Simulation summary

compound & space group & theory & result \\
\hline
Pt4RuW5 & P4/mmm, #123 & r2SCAN meta-GGA & E_above_hull 90 meV atom⁻¹; cohesive energy of the solid 7.03 eV atom⁻¹; D(EF) 0.56 per eV per atom; bare Sommerfeld coefficient 13.3 mJ/(mol K²); ρ 19.71 g/cm^3; energy of formation including the spin-orbit interaction -0.129 eV atom⁻¹ \\
BaIr & P63/mmc, #194 & r²SCAN+rVV10 & E_above_hull 38 meV atom⁻¹; cohesive energy of the solid 5.16 eV atom⁻¹; D(EF) 0.66 per eV per atom; bare Sommerfeld coefficient 3.12 mJ/(mol K²); ρ 7.70 g/cm^3; energy of formation including the spin-orbit interaction -0.248 eV atom⁻¹ \\
GdNiO3 & R-3c, #167 & r²SCAN+U & E_above_hull 26 meV atom⁻¹; D(EF) 0.11 per eV per atom; bare Sommerfeld coefficient 1.35 mJ/(mol K²); ρ 8.19 g/cm^3 \\
MnScW & Imma, #74 & r2SCAN meta-GGA & E_above_hull 115 meV atom⁻¹; cohesive energy of the solid 5.03 eV atom⁻¹; D(EF) 0.79 per eV per atom; bare Sommerfeld coefficient 5.55 mJ/(mol K²); ρ 9.31 g/cm^3; energy of formation including the spin-orbit interaction 0.054 eV atom⁻¹ \\